Calculations on ZnAg$_{3}$Y$_{2}$ (Pmm2, orthorhombic) with r2SCAN (remark: metallic, and in good metals electrons carry most of the heat) yield a bulk over shear modulus of 3.48, a longitudinal sound speed of 3.69 km/s, a transverse sound speed of 1.68 km/s, a mean sound speed of 1.90 km/s, a Debye temperature of 203 K and a minimum lattice thermal conductivity of 0.51 W/(m K).
With r2SCAN, we obtain for hexagonal perovskite Nb$_{4}$Ba$_{5}$O$_{15}$ a bulk over shear modulus of 1.94, a longitudinal sound speed of 5.75 km/s, a transverse sound speed of 3.18 km/s, a mean sound speed of 3.54 km/s, a Debye temperature of 434 K and a minimum lattice thermal conductivity of 1.1 W/(m K).
Calculations on In$_{5}$TiMg$_{4}$ (P4/mmm, tetragonal) with r2SCAN (remark: metallic, and in good metals electrons carry most of the heat) yield a bulk over shear modulus of 2.48, a longitudinal sound speed of 3.93 km/s, a transverse sound speed of 2.01 km/s, a mean sound speed of 2.26 km/s, a Debye temperature of 240 K and a minimum lattice thermal conductivity of 0.57 W/(m K).
With r2SCAN, we obtain for GaZnPt$_{2}$La (I$\bar{4}$m2, tetragonal) (remark: metallic, and in good metals electrons carry most of the heat) a bulk over shear modulus of 7.80, a longitudinal sound speed of 3.55 km/s, a transverse sound speed of 1.17 km/s, a mean sound speed of 1.34 km/s, a Debye temperature of 147 K and a minimum lattice thermal conductivity of 0.45 W/(m K).
With r2SCAN, we obtain for AgCuInF6 (C2/c) a bulk over shear modulus of 3.18, a longitudinal sound speed of 3.50 km/s, a transverse sound speed of 1.65 km/s, a mean sound speed of 1.85 km/s, a Debye temperature of 225 K and a minimum lattice thermal conductivity of 0.63 W/(m K).
Calculations on ZnAgBa$_{2}$ (P4/mmm, tetragonal) with r2SCAN (remark: metallic, and in good metals electrons carry most of the heat) yield a bulk over shear modulus of 1.80, a longitudinal sound speed of 2.77 km/s, a transverse sound speed of 1.56 km/s, a mean sound speed of 1.74 km/s, a Debye temperature of 160 K and a minimum lattice thermal conductivity of 0.31 W/(m K).
Calculations on PdRh$_{3}$La$_{2}$P$_{4}$ (P$\bar{4}$m2, tetragonal) with r2SCAN (remark: metallic, and in good metals electrons carry most of the heat) yield a bulk over shear modulus of 2.46, a longitudinal sound speed of 5.48 km/s, a transverse sound speed of 2.81 km/s, a mean sound speed of 3.15 km/s, a Debye temperature of 363 K and a minimum lattice thermal conductivity of 0.93 W/(m K).
Calculations on Sn$_{3}$GaRh$_{4}$La$_{2}$ (P$\bar{4}$m2, tetragonal) with r2SCAN (remark: metallic, and in good metals electrons carry most of the heat) yield a bulk over shear modulus of 4.41, a longitudinal sound speed of 4.23 km/s, a transverse sound speed of 1.77 km/s, a mean sound speed of 2.00 km/s, a Debye temperature of 215 K and a minimum lattice thermal conductivity of 0.56 W/(m K).
Calculations on C$_{6}$H$_{14}$AgClN$_{2}$O$_{4}$ (P2$_{1}$/m, monoclinic) with r2SCAN+rVV10 yield a bulk over shear modulus of 2.46, a longitudinal sound speed of 3.44 km/s, a transverse sound speed of 1.77 km/s, a mean sound speed of 1.98 km/s, a Debye temperature of 288 K and a minimum lattice thermal conductivity of 0.93 W/(m K).
With r2SCAN, we obtain for LaScP$_{2}$O$_{8}$ (P$\bar{3}$m1, trigonal) a bulk over shear modulus of 2.27, a longitudinal sound speed of 7.03 km/s, a transverse sound speed of 3.70 km/s, a mean sound speed of 4.14 km/s, a Debye temperature of 519 K and a minimum lattice thermal conductivity of 1.4 W/(m K).
Calculations on Sr$_{9}$As$_{4}$S$_{15}$ (R3m, rhombohedral) with r2SCAN+rVV10 yield a bulk over shear modulus of 1.84, a longitudinal sound speed of 4.48 km/s, a transverse sound speed of 2.51 km/s, a mean sound speed of 2.80 km/s, a Debye temperature of 282 K and a minimum lattice thermal conductivity of 0.61 W/(m K).
Calculations on La3GeSb (Cmcm) with r2SCAN+rVV10 (remark: metallic, and in good metals electrons carry most of the heat) yield a bulk over shear modulus of 1.68, a longitudinal sound speed of 3.71 km/s, a transverse sound speed of 2.14 km/s, a mean sound speed of 2.37 km/s, a Debye temperature of 222 K and a minimum lattice thermal conductivity of 0.44 W/(m K).
With r2SCAN, we obtain for ZnPtY$_{2}$ (P2$_{1}$/m, monoclinic) (remark: metallic, and in good metals electrons carry most of the heat) a bulk over shear modulus of 3.43, a longitudinal sound speed of 3.76 km/s, a transverse sound speed of 1.72 km/s, a mean sound speed of 1.94 km/s, a Debye temperature of 204 K and a minimum lattice thermal conductivity of 0.50 W/(m K).
Calculations on Hf$_{7}$S$_{12}$ (P$\bar{1}$, triclinic) with r2SCAN (remark: metallic, and in good metals electrons carry most of the heat) yield a bulk over shear modulus of 1.51, a longitudinal sound speed of 4.19 km/s, a transverse sound speed of 2.48 km/s, a mean sound speed of 2.75 km/s, a Debye temperature of 295 K and a minimum lattice thermal conductivity of 0.66 W/(m K).
With r2SCAN+rVV10, we obtain for Ba2PtIn (Cm) (remark: metallic, and in good metals electrons carry most of the heat) a bulk over shear modulus of 3.12, a longitudinal sound speed of 2.03 km/s, a transverse sound speed of 0.96 km/s, a mean sound speed of 1.08 km/s, a Debye temperature of 94 K and a minimum lattice thermal conductivity of 0.19 W/(m K).
Calculations on YSc4In5 (P4/mmm) with r2SCAN (remark: metallic, and in good metals electrons carry most of the heat) yield a bulk over shear modulus of 2.18, a longitudinal sound speed of 4.29 km/s, a transverse sound speed of 2.29 km/s, a mean sound speed of 2.56 km/s, a Debye temperature of 268 K and a minimum lattice thermal conductivity of 0.61 W/(m K).